Calculated properties

Task: estimate the r2SCAN+rVV10 result for Hf<sub>6</sub>CsTe<sub>2</sub> [I4/mmm, No. 139].
Answer: ρ<sub>calc</sub> 10.57 g/cm3, E<sub>compound</sub> − E<sub>competing</sub> phases 77 meV atom⁻¹, E<sub>coh</sub> per atom 5.54 eV atom⁻¹ and density of states at the Fermi level 0.74 per eV per atom

Task: estimate the DFT-r2SCAN result for CsAg2I3 [P21].
Answer: ρ<sub>calc</sub> 5.26 g/cm3, E<sub>compound</sub> − E<sub>competing</sub> phases 33 meV atom⁻¹ and E<sub>coh</sub> per atom 2.49 eV atom⁻¹

Task: estimate the r2SCAN+rVV10 result for amorphous Ge50Sn10Te23S17 (remark: a learned potential made the glass).
Answer: density d 5.17 g/cm3

Q: What does DFT-r2SCAN give for W5ReSi [P4/nmm]?
A: The ρ<sub>calc</sub> is 17.70 g/cm3, the E<sub>compound</sub> − E<sub>competing</sub> phases is 22 meV atom⁻¹, the E<sub>coh</sub> per atom is 7.51 eV atom⁻¹ and the density of states at the Fermi level is 0.48 per eV per atom.

Q: What does DFT-r2SCAN give for Mn<sub>2</sub>YSi<sub>2</sub> [I4/mmm, No. 139]?
A: The ρ<sub>calc</sub> is 5.36 g/cm3, the E<sub>compound</sub> − E<sub>competing</sub> phases is -49 meV atom⁻¹, the E<sub>coh</sub> per atom is 4.61 eV atom⁻¹ and the density of states at the Fermi level is 0.38 per eV per atom.
Measurements on Mn2YSi2 (I4/mmm) find a density of 5.18 g/cm³ (ThCr2Si2 type, powder, 293 K, from lattice constants, neutron diffraction).

Q: What does DFT-r2SCAN give for Ti6S [Cmcm]?
A: The ρ<sub>calc</sub> is 4.60 g/cm3, the E<sub>compound</sub> − E<sub>competing</sub> phases is 62 meV atom⁻¹, the E<sub>coh</sub> per atom is 4.90 eV atom⁻¹ and the density of states at the Fermi level is 0.99 per eV per atom.

Q: What does DFT-r2SCAN give for La7Rh5 [Cm]?
A: The ρ<sub>calc</sub> is 7.49 g/cm3, the E<sub>compound</sub> − E<sub>competing</sub> phases is 59 meV atom⁻¹, the E<sub>coh</sub> per atom is 5.22 eV atom⁻¹ and the density of states at the Fermi level is 0.65 per eV per atom.

Q: What does DFT-r2SCAN give for a-FeTaB (atomic ratio Fe:Ta:B = 72:8:20) (remark: a learned potential made the glass)?
A: The volumetric mass density is 8.566 g/cm3, the mean number of nearest neighbours is 12.21, the mean bond length is 2.504 Å and the ΔE<sub>form</sub> is 0.018 eV atom⁻¹.

Task: estimate the r2SCAN+rVV10 result for glassy Si–B–Al–O (25.8 at.% Si, 4.9 at.% B, 4.2 at.% Al and 65.2 at.% O) (remark: a learned potential made the glass).
Answer: density d 2.29 g/cm3

Q: What does DFT-r2SCAN give for BeLi<sub>2</sub>BCN [P-6m2, No. 187]?
A: The ρ<sub>calc</sub> is 2.16 g/cm3, the E<sub>compound</sub> − E<sub>competing</sub> phases is 37 meV atom⁻¹ and the E<sub>coh</sub> per atom is 4.94 eV atom⁻¹.

Q: What does a learned potential give for glassy GeSiTe (atomic ratio Ge:Si:Te = 21:15:64)?
A: The volumetric mass density is 4.804 g/cm3, the number density is 28.610 atoms/nm³ and the mean number of nearest neighbours per atom is 2.761.

Task: estimate the r2SCAN+rVV10 result for glassy Ti–Nb–Ta–O (24.7 at.% Ti, 5.1 at.% Nb, 2.2 at.% Ta and 67.9 at.% O) (remark: a learned potential made the glass).
Answer: volumetric mass density 4.400 g/cm3, elastic modulus (E) 113.364 GPa, average number of nearest neighbors per cation 5.648, mean bond length 1.951 Å and ΔE<sub>form</sub> -3.183 eV atom⁻¹

Q: What does DFT-r2SCAN give for LaIn8 [I4/mmm] (remark: elastically unstable)?
A: The ρ<sub>calc</sub> is 7.32 g/cm3.

Q: What does r2SCAN+rVV10 give for In<sub>5</sub>As<sub>3</sub>S<sub>3</sub> [Pmm2, No. 25]?
A: The ρ<sub>calc</sub> is 4.83 g/cm3, the E<sub>compound</sub> − E<sub>competing</sub> phases is 55 meV atom⁻¹ and the E<sub>coh</sub> per atom is 3.37 eV atom⁻¹.

Q: What does DFT-r2SCAN give for V<sub>2</sub>TaC [C2/m, No. 12]?
A: The ρ<sub>calc</sub> is 9.61 g/cm3, the E<sub>compound</sub> − E<sub>competing</sub> phases is 153 meV atom⁻¹, the E<sub>coh</sub> per atom is 6.57 eV atom⁻¹ and the density of states at the Fermi level is 0.56 per eV per atom.

Q: What does DFT-r2SCAN give for AlGa<sub>8</sub>Zn<sub>2</sub> [C2/m, No. 12] (remark: elastically unstable)?
A: The ρ<sub>calc</sub> is 5.81 g/cm3.